Computed values

With r2SCAN, we obtain for Cu₂MnSnSSe₃ (Cm) a length of lattice vector a of 8.044 Å, a lattice constant b of 8.055 Å, a lattice parameter c of 6.907 Å, a ρ of 5.189 g cm⁻³, a mean nearest-neighbour (NN) spacing of 2.373 Å and a conventional unit cell angle β of 125.4 degrees.

With r2SCAN, we obtain for Magnéli phase Ti₄O₇ a magnetic moment per atom of 0.00 Bohr magnetons per atom.

Calculations on LiAgSc₂S₄ (I4̄) with PET-MAD-S 1.6 (machine-learned potential) yield a c44 of 14.42 GPa, a Voigt-Reuss-Hill Poisson ratio ν_VRH of 0.396, a longitudinal sound speed in the polycrystalline material of 4.464 km s⁻¹, a S-wave velocity of the polycrystalline material of 1.849 km s⁻¹ and a Debye temperature from elastic constants of 217.3 K.

Calculations on Sr₂CaBiO₆ (C2/m) with r2SCAN yield a V/N of 15.3 Å^3/atom.

Calculations on SmMg₂Cu₉ (P6₃/mmc) with r2SCAN yield a width of the hyperbolic region of 0.00 eV and an average interband contribution to Im(ε) in the 800–2500 nm range of 57.

Calculations on V₃MoFe₂ (P4/mmm) with r2SCAN yield a V/N of 13.3 Å^3/atom.

With G0W0+BSE, we obtain for BeCdO₂ (I4̄2d) a RI at 589 nm (incl. excitons) of 2.143.

Calculations on NiGa₂MoO₆ (C2/c) with r²SCAN+U yield a TCW of -22 K.